{"compound": "PtSbAs", "space_group": "P213", "system": "(100) surface", "method": "DFT-r2SCAN", "surface ionization energy [eV]": 4.97}
{"compound": "Na3SbO4", "space_group": "P2/c", "system": "(011) surface, ending in O over 2 Na, from the bulk band edges", "method": "DFT-r2SCAN", "surface ionization energy [eV]": 5.19}
{"compound": "Ti2Pt2AlSb(001) surface", "space_group": "I-42d", "system": "a half-occupied layer of Pt termination above Ti2AlSb, from the bulk band edges", "method": "DFT-r2SCAN", "surface ionization energy [eV]": 4.79}
{"compound": "Sn3(PO4)F3(11-20) surface", "space_group": "R3", "system": "F termination above Sn, from the bulk band edges", "method": "DFT-HSE06", "surface ionization energy [eV]": 6.87}
{"compound": "ZrTe2Br5(100) surface", "space_group": "C2/m", "method": "r2SCAN+rVV10", "surface ionization energy [eV]": 6.86}
{"compound": "SrScCuSeTe2(110) surface", "space_group": "Cmcm", "system": "7.9 Å thick film", "method": "rev-vdW-DF2", "surface ionization energy [eV]": 4.86}
{"compound": "AgMg2InSe4(001) surface", "space_group": "Cm", "system": "Ag termination above Se, from the bulk band edges", "method": "DFT-HSE06", "surface ionization energy [eV]": 5.06}
{"compound": "RaAgPoF(101) surface", "space_group": "P4/nmm", "system": "8.4 Å thick film", "method": "DFT-HSE06", "surface ionization energy [eV]": 2.89}
{"compound": "Nd2TeS2(01-11) surface", "space_group": "P-3m1", "system": "S termination above Nd, from the bulk band edges", "method": "DFT-HSE06", "remark": "4f levels left out", "surface ionization energy [eV]": 5.68}
{"compound": "ordered ZnGeAs0.5P1.5(11-1) surface", "space_group": "C2", "system": "ZnGeP2 termination above ZnGeAsP, from the bulk band edges", "method": "DFT-HSE06", "surface ionization energy [eV]": 5.62}
{"compound": "ordered Sn0.5Ge0.5Bi2Te4", "system": "free-standing 2D crystal", "method": "N12-SX", "ionization energy [eV]": 5.00}
{"compound": "TaNiGa", "space_group": "F-43m", "system": "(110) surface, ending in TaNiGa over TaNiGa, from the bulk band edges", "method": "DFT-r2SCAN", "surface ionization energy [eV]": 4.84}
{"compound": "ordered AgBSe0.5S1.5(001) surface", "space_group": "C2", "system": "S termination above B, from the bulk band edges", "method": "DFT-HSE06", "surface ionization energy [eV]": 6.31}
{"compound": "Al4SiO8", "space_group": "C2/m", "system": "(20-1) surface", "method": "DFT-r2SCAN", "surface ionization energy [eV]": 8.50}
{"compound": "BaSrCuO3(001) surface", "space_group": "C2/m", "system": "Ba termination above O, from the bulk band edges", "method": "DFT-HSE06", "remark": "The ionisation energy lies outside the usual range, so it may be wrong", "surface ionization energy [eV]": 2.51}
{"compound": "CaMoF6(01-12) surface", "space_group": "R-3", "system": "F termination above 2 F, from the bulk band edges", "method": "DFT-HSE06", "surface ionization energy [eV]": 7.37}
{"compound": "HgP2(0001) surface", "space_group": "P63/mmc", "system": "a half-occupied layer of Hg termination above P, from the bulk band edges", "method": "DFT-HSE06", "surface ionization energy [eV]": 4.83}
{"compound": "Pb5HgTe6(010) surface", "space_group": "C2/m", "system": "13.5 Å thick film", "method": "HISS", "surface ionization energy [eV]": 5.06}
{"compound": "WSTe", "space_group": "P63mc", "system": "free-standing 2D crystal, 1L nanosheet", "method": "rev-vdW-DF2", "remark": "doubtful", "surface ionization energy [eV]": 4.57}
{"compound": "Ag2PbO2(31-2) surface", "space_group": "C2/c", "system": "a half-occupied layer of Ag termination above O, from the bulk band edges", "method": "DFT-HSE06", "surface ionization energy [eV]": 5.60}
{"compound": "Al2(SeO3)3(10-10) surface", "space_group": "P63/m", "system": "O termination above Se and 2 O, from the bulk band edges", "method": "DFT-HSE06", "surface ionization energy [eV]": 8.96}
{"compound": "Sb3AsTe6(10-1) surface", "space_group": "P21/m", "system": "Te termination above Sb, from the bulk band edges", "method": "r2SCAN+rVV10", "surface ionization energy [eV]": 4.83}
{"compound": "SrCaYRuO6", "space_group": "Pc", "system": "(011) surface, ending in half a plane of Y over O, from the bulk band edges", "method": "DFT-HSE06", "surface ionization energy [eV]": 3.84}
{"compound": "Sr2Cu(BO3)2(21-1) surface", "space_group": "P21/c", "system": "O (out of BO2) termination above O (out of BO), B (out of BO), BO (out of BO2) and Sr2O2, from the bulk band edges", "method": "DFT-r2SCAN", "surface ionization energy [eV]": 4.61}
{"compound": "In2AlSb3(001) surface", "space_group": "I-4m2", "system": "a half-occupied layer of In termination above Sb and In, from the bulk band edges", "method": "r2SCAN+rVV10", "surface ionization energy [eV]": 4.49}
{"compound": "ordered CdSe0.8S0.2(11-20) surface", "space_group": "P3m1", "method": "r2SCAN+rVV10", "surface ionization energy [eV]": 6.08}
{"compound": "BiScO3(001) surface", "space_group": "C2/m", "system": "O termination above Bi, from the bulk band edges", "method": "DFT-HSE06", "surface ionization energy [eV]": 5.80}
{"compound": "PtSnS4(001) surface", "space_group": "P2/m", "system": "S termination above S and PtSn, from the bulk band edges", "method": "r2SCAN+rVV10", "surface ionization energy [eV]": 6.30}
{"compound": "SrCa(O2)2", "space_group": "C2/m", "system": "(20-1) surface, ending in O over Ca, from the bulk band edges", "method": "DFT-HSE06", "surface ionization energy [eV]": 5.46}
{"compound": "CaC2O4(100) surface", "space_group": "Pmna", "system": "2 O termination above C, from the bulk band edges", "method": "DFT-r2SCAN", "surface ionization energy [eV]": 7.40}
{"compound": "Ca2Ru2O7(010) surface", "space_group": "Ima2", "system": "a half-occupied layer of O termination above a half-occupied layer of Ca2Ru2, a half-occupied layer of O and O, from the bulk band edges", "method": "DFT-HSE06", "surface ionization energy [eV]": 6.41}
{"compound": "YScInN3(100) surface", "space_group": "P4/nmm", "system": "9.9 Å thick film", "method": "DFT (LDA)", "surface ionization energy [eV]": 4.17}